ThHfN2 in R-3m by r²SCAN => cell volume V (hexagonal axes) 168.7 Å³, number of formula units Z 3
BaPtSb in P-6m2 by r2SCAN+rVV10 => unit-cell volume 87.96 Å³, number of atoms in the cell 3
TiCo4In11 in P2/m by r²SCAN => unit cell volume (Z = 1) 321.9 Å³
Hf2TaNbN4 in P-6m2 by PET-MAD-S 1.6 (machine-learned potential) => unit-cell volume 88.09 Å³, number of formula units Z 1
Ba2SnSiAs4 in I-42m by r2SCAN+rVV10 => cell volume 429.8 Å³, number of formula units Z 2
MnPtAs4 in P2/m by r²SCAN => conventional cell volume (Z = 1) 112.3 Å³, volume per atom 18.71 Å³
Al4AsSb3 in R3m by LDA => unit cell volume (hexagonal axes, 24 atoms) 644.0 Å³
FeB4N4 in R-3m by r²SCAN => unit cell volume (hexagonal axes, 81 atoms) 542.7 Å³, volume per atom 6.700 Å³
CsCl-type PdAl by rSCAN => cell volume 28.43 Å³, number of formula units Z 1
SrMgHfTiO6 in F-43m by MACE-MPA-0+D3(BJ) (machine-learned potential) => volume of the unit cell 502.0 Å³, number of formula units Z 4
Ni7Hg in Fm-3m by r²SCAN => cell volume V (32 atoms) 375.0 Å³
Ti3Ta2Al11 in P4mm by PET-MAD-S 1.6 (machine-learned potential) => unit cell volume (16 atoms) 252.5 Å³
Ag2HfTeO6 in R3 by r²SCAN => volume of the unit cell (hexagonal axes) 417.3 Å³, number of formula units Z 3
Hf3ZrNb4N8 in P-6m2 by GGA-PBEsol => volume of the unit cell (16 atoms) 175.0 Å³, volume per atom 10.94 Å³
CsRb2TlV2O6F2 in P-3m1 by r²SCAN => unit cell volume 285.0 Å³, number of formula units Z 1
beta-strontium carbodiimide by GGA-PBE => unit-cell volume (hexagonal axes, Z = 3) 210.4 Å³